First-principles data

Calculations on Sn3Ge in I-42d, No. 122 with DFT-PBEsol yield a volume of the conventional unit cell of 394.0 Å³, a number of formula units Z of 4 and a volume per atom of 24.62 Å³. Calculations on beta-Cu3Ti with MACE-MPA-0 (machine-learned potential) yield a volume of the conventional unit cell (8 atoms) of 105.0 Å³. With DFT-r2SCAN, we obtain for MoOsB2 in P-6m2, No. 187 a volume of the conventional unit cell (4 atoms) of 43.08 Å³ and a volume per atom of 10.77 Å³. With DFT-r2SCAN, we obtain for ordered In1.5Ga0.5F3 in Fm-3m, No. 225 a volume of the conventional unit cell (40 atoms) of 705.2 Å³ and a volume per atom of 17.63 Å³. With MACE-MPA-0 (machine-learned potential), we obtain for RbLi6BiO6 in R-3m, No. 166 a volume of the conventional unit cell (hexagonal axes) of 482.1 Å³ and a number of atoms in the cell of 42. Calculations on C4H8ClN5 in P-1, No. 2 with r²SCAN+rVV10 yield a volume of the conventional unit cell of 337.0 Å³, a number of formula units Z of 2 and a volume per atom of 9.360 Å³. With r²SCAN+rVV10, we obtain for BiSbOS2 in P4/nmm, No. 129 a volume of the conventional unit cell of 207.8 Å³ and a number of formula units Z of 2. Calculations on Ca4Zn3Cd in Fmmm, No. 69 with DFT-PBEsol yield a volume of the conventional unit cell of 780.4 Å³ and a number of formula units Z of 4. With DFT-PBE, we obtain for ordered Ti0.5Zr0.5SiO4 in I-4m2, No. 119 a volume of the conventional unit cell (24 atoms) of 254.8 Å³. With r²SCAN+rVV10, we obtain for Pb2SrF6 in I4/mmm a volume of the conventional unit cell (18 atoms) of 307.9 Å³. With DFT-PBEsol, we obtain for CrPt in P4/mmm (remark: not the ground state) a volume of the conventional unit cell (Z = 1) of 26.39 Å³. With PBE+D3(BJ), we obtain for VSe2 in P-3m1, No. 164 (remark: not the ground state) a volume of the conventional unit cell of 56.40 Å³ and a number of atoms in the cell of 3. With DFT-r2SCAN, we obtain for SrNi2Si3 in Cmcm, No. 63 a volume of the conventional unit cell (24 atoms) of 366.2 Å³. With PET-OMAD-S (machine-learned potential), we obtain for NaBiO2 in C2/c, No. 15 a volume of the conventional unit cell (Z = 4) of 244.0 Å³. With DFT-r2SCAN, we obtain for HgTe in Pnma, No. 62 a volume of the conventional unit cell (8 atoms) of 281.6 Å³. With DFT-PBEsol, we obtain for Zn2SnO4 in I-42m, No. 121 a volume of the conventional unit cell of 199.5 Å³ and a number of formula units Z of 2. Calculations on Ti4AgAu5 in Cmmm, No. 65 with DFT-r2SCAN (remark: doubtful: the cells may be in different spin or electronic states, so their differences needn't come from the stated change) yield a volume of the conventional unit cell (Z = 2) of 339.7 Å³. With DFT-r2SCAN, we obtain for FeAuGa2 in Pmma, No. 51 (remark: doubtful) a volume of the conventional unit cell (8 atoms) of 124.1 Å³ and a volume per atom of 15.51 Å³. With r²SCAN+D3(BJ), we obtain for ZnSb2Te in R3m a volume of the conventional unit cell (hexagonal axes, 12 atoms) of 369.6 Å³. With DFT (LDA), we obtain for PbSnH8 in Amm2, No. 38 (remark: doubtful: it relaxed to a cell whose proportions differ from the given one's by over 8%) a volume of the conventional unit cell (20 atoms) of 205.0 Å³. With r²SCAN+rVV10, we obtain for RhSnS in P21/c a volume of the conventional unit cell of 222.4 Å³ and a number of formula units Z of 4. With DFT-PBEsol, we obtain for Al4P3Sb in P3m1, No. 156 a volume of the conventional unit cell of 179.2 Å³, a number of formula units Z of 1 and a volume per atom of 22.40 Å³. Calculations on B2 ScCu with DFT (LDA) yield a volume of the conventional unit cell of 31.90 Å³ and a number of atoms in the cell of 2. With r²SCAN+D3(BJ)-ATM, we obtain for Nb4Cu3 in P6/mmm, No. 191 a volume of the conventional unit cell (7 atoms) of 105.4 Å³ and a volume per atom of 15.06 Å³.